Calculated properties

PtSn with nickel occupying 5 out of 10 platinum sites / DFT (r2SCAN) / volume change on forming from the elements: -7.99 % / heat of formation: -0.495 eV/atom / energy above competing phases: -0.024 eV/atom
Ru5Al2 (R-3m, no. 166), in the Fe5Al2 lattice / PBEsol+DMFT / electronic heat capacity coefficient γ: 33.432 mJ/(mol K²)
SrCo2Ge2 (Fmmm, no. 69) / PBEsol+DMFT / electronic heat capacity coefficient γ: 6.320 mJ/(mol K²)
Y2Mg2Co (C2/c, no. 15) / DFT (r2SCAN) / energy above hull: 111 meV/atom / cohesive energy: 3.29 eV/atom / states at Fermi level: 0.65 per eV per atom / unenhanced Sommerfeld coefficient: 7.70 mJ/(mol K²) / density: 3.92 g/cm³